Calculated properties

r²SCAN+rVV10 gives tetragonal gamma-LiAlO<sub>2</sub> a static dielectric constant of 5.9. HSE06 predicts that KBiO2 [C2/c] has a static dielectric constant of 12.6. r2SCAN gives Na<sub>3</sub>TlF<sub>6</sub> [P-31c, trigonal] a static dielectric constant of 5.6. PBEsol gives vacancy-ordered double perovskite Cl<sub>6</sub>Cs<sub>2</sub>Pt (+1.5% biaxial strain in the (001) plane) a static dielectric constant of 5.7. r2SCAN predicts that LiCdVO<sub>4</sub> [Cmcm, orthorhombic] has a static dielectric constant of 9.2. r2SCAN gives SrZnF<sub>4</sub> [Cmc2<sub>1</sub>, orthorhombic] a static dielectric constant of 10.9. PBE predicts that HfSnO4 [I41/amd] has a static dielectric constant of 29.4. PBE gives calcite-type GaBO3 [R-3c] a static dielectric constant of 11.1.